First-principles data

MACE-MPA-0+D3(BJ) (machine-learned potential) run on GaAl2P3 (space group Imm2) finished: conventional cell volume = 242.4 Å³, number of formula units Z = 2
r2SCAN meta-GGA run on monoclinic Ba5In (space group C2/m) finished: conventional cell volume (Z = 2) = 685.3 Å³, volume per atom = 57.11 Å³
r2SCAN+rVV10 run on orthorhombic La2InGaSe5 (space group Cmc2_1) finished: conventional cell volume (Z = 4) = 1012 Å³
HSE06+D3 run on monoclinic InAlGaSe3 (space group Cm) finished: conventional cell volume (24 atoms) = 643.3 Å³
DFT-LDA run on tetragonal CsO2 (space group I4/mmm) finished: conventional cell volume = 123.5 Å³, number of atoms in the cell = 6
revPBE run on orthorhombic samarium orthoaluminate (SmAlO3) (space group Pnma) finished: conventional cell volume = 219.2 Å³, number of atoms in the cell = 20
DFT (PBEsol) run on monoclinic K2PbGe2Te4 (space group C2/m) finished: conventional cell volume (Z = 2) = 580.3 Å³
DFT (PBEsol) run on rhombohedral scandium orthoaluminate (ScAlO3) (space group R-3c) finished: conventional cell volume (hexagonal axes, Z = 6) = 282.6 Å³, volume per atom = 9.420 Å³
r2SCAN meta-GGA run on rhombohedral BiRuO3 (space group R3c) finished: conventional cell volume (hexagonal axes) = 363.3 Å³, number of atoms in the cell = 30, volume per atom = 12.11 Å³
DFT (PBEsol) run on A15 Cr3Ru (space group Pm-3n) finished: conventional cell volume = 95.65 Å³, number of formula units Z = 2
r2SCAN+rVV10 run on vysotskite (palladium(II) sulfide) finished: conventional cell volume (Z = 8) = 274.9 Å³
HSE06 hybrid DFT run on Heusler Co2MnSb (space group Fm-3m) finished: conventional cell volume (Z = 4) = 214.5 Å³
r2SCAN meta-GGA run on HgBeZn2S2Se2 (space group P2) finished: conventional cell volume = 168.9 Å³, number of formula units Z = 1, volume per atom = 21.11 Å³
MEAM (force field) run on orthorhombic FeCo2Ni (space group Pmm2) finished: conventional cell volume = 45.00 Å³, number of formula units Z = 1
vdW-DF-C09 run on trigonal In2GaSe4 (space group P3m1) finished: conventional cell volume = 195.2 Å³, number of formula units Z = 1, volume per atom = 27.88 Å³
r2SCAN meta-GGA run on rhombohedral Ge4SnS2Se3 (space group R-3m) finished: conventional cell volume (hexagonal axes) = 661.2 Å³, number of formula units Z = 3
r2SCAN meta-GGA run on Sr3CaPt2 (space group C2/m) finished: conventional cell volume = 830.9 Å³, number of atoms in the cell = 24
mBEEF run on hexagonal Zr6FeAs2 (space group P-62m) finished: conventional cell volume (Z = 1) = 171.0 Å³, volume per atom = 19.00 Å³
DFT-LDA run on Ge2BiIn3Se8 (space group C222) finished: conventional cell volume (Z = 2) = 696.2 Å³, volume per atom = 24.86 Å³
SevenNet-0 (machine-learned potential) run on hexagonal rhodium monotelluride (RhTe) (space group P6_3/mmc) finished: conventional cell volume (Z = 2) = 82.05 Å³
r2SCAN meta-GGA run on monoclinic Mn4ScN5 (space group C2/m) finished: conventional cell volume (20 atoms) = 192.8 Å³
DFT (PBEsol) run on orthorhombic TiSnS4 (space group Imma) finished: conventional cell volume = 517.0 Å³, number of formula units Z = 4
r2SCAN+D3(BJ) run on monoclinic ordered InSbSe0.25S0.75 (space group Cm) finished: conventional cell volume = 752.8 Å³, number of atoms in the cell = 24, volume per atom = 31.37 Å³
r2SCAN meta-GGA run on rhombohedral Mg2CoCr3S8 (space group R-3m) finished: conventional cell volume (hexagonal axes) = 768.2 Å³, number of atoms in the cell = 42
HSE06 hybrid DFT run on cubic PdGa (space group P2_13) finished: conventional cell volume = 118.4 Å³, number of formula units Z = 4
r2SCAN meta-GGA run on hexagonal ScVB4 (space group P6/mmm) finished: conventional cell volume = 52.61 Å³, number of formula units Z = 1
SevenNet-0+D3(BJ) (machine-learned potential) run on In4AlP5 (space group R3m) finished: conventional cell volume (hexagonal axes) = 731.1 Å³, number of formula units Z = 3, volume per atom = 24.37 Å³
r2SCAN meta-GGA run on cubic Ba2HfMnO6 (space group Fm-3m) (remark: not the ground state) finished: conventional cell volume (40 atoms) = 521.8 Å³, volume per atom = 13.05 Å³
vdW-DF3-opt2 run on tetragonal sulfur(IV) oxide (SO2) (space group I4_1/amd) finished: conventional cell volume (Z = 4) = 133.0 Å³
BEEF-vdW run on MoCu3 (space group P63/mmc) finished: conventional cell volume = 106.2 Å³, number of atoms in the cell = 8, volume per atom = 13.28 Å³
r2SCAN meta-GGA run on Cu6Pb (space group R-3m) finished: conventional cell volume (hexagonal axes, Z = 3) = 291.2 Å³
DFT (PBEsol) run on Cr4AlTe8 (space group F-43m) finished: conventional cell volume (Z = 4) = 1358 Å³